Calculated properties

Pt5GeSb in P4/mmm, tetragonal was studied in r2SCAN, where its interband ε2 (0.5 eV) equals 28, its interband ε2 (0.75 eV) equals 24, its interband ε2 (1 eV) equals 25, its interband ε2 (1.25 eV) equals 26, its interband ε2 (1.5 eV) equals 36 and its interband ε2 (2 eV) equals 33.
Within r2SCAN, Fe5Rh2Pt in I4/mmm, tetragonal is found to have an interband ε2 (0.5 eV) of 57, an interband ε2 (0.75 eV) of 56, an interband ε2 (1 eV) of 39, an interband ε2 (1.25 eV) of 28, an interband ε2 (1.5 eV) of 23 and an interband ε2 (2 eV) of 20.
Ba3Zn2Ga3 in C2/m, monoclinic was studied in r2SCAN, where its interband ε2 (3 eV) equals 8.0 and its interband ε2 (5 eV) equals 4.4.
telluropalladinite (Pd9Te4) was studied in r2SCAN, where its interband ε2 (3 eV) equals 10 and its interband ε2 (5 eV) equals 5.7.
La2RhAgAu in P2_1/m, monoclinic was studied in r2SCAN, where its interband ε2 (3 eV) equals 13 and its interband ε2 (5 eV) equals 6.8.
Within r2SCAN, Ca2CoAgN in P4/mmm, tetragonal is found to have an interband ε2 (0.5 eV) of 35, an interband ε2 (0.75 eV) of 16, an interband ε2 (1 eV) of 13, an interband ε2 (1.25 eV) of 16, an interband ε2 (1.5 eV) of 13 and an interband ε2 (2 eV) of 12.
Mg2PtGa2 in C2/m, monoclinic was studied in r2SCAN, where its interband ε2 (3 eV) equals 13 and its interband ε2 (5 eV) equals 4.8.
TiNi6In in P4/mmm, tetragonal was studied in r2SCAN, where its interband ε2 (0.5 eV) equals 38, its interband ε2 (0.75 eV) equals 57, its interband ε2 (1 eV) equals 59, its interband ε2 (1.25 eV) equals 53, its interband ε2 (1.5 eV) equals 53 and its interband ε2 (2 eV) equals 28.
Ca2Ag3 in Cmce was studied in r2SCAN, where its interband ε2 (3 eV) equals 2.2 and its interband ε2 (5 eV) equals 3.8.
Y6PdSe3S2 in C2/m was studied in r2SCAN, where its interband ε2 (0.5 eV) equals 64, its interband ε2 (0.75 eV) equals 37, its interband ε2 (1 eV) equals 25, its interband ε2 (1.25 eV) equals 20, its interband ε2 (1.5 eV) equals 10 and its interband ε2 (2 eV) equals 5.6.
Fe6ZnInN2 in R-3m was studied in r2SCAN, where its interband ε2 (3 eV) equals 13 and its interband ε2 (5 eV) equals 9.6.
Within r2SCAN, La3Rh4P4 in Immm, orthorhombic is found to have an interband ε2 (3 eV) of 14 and an interband ε2 (5 eV) of 8.7.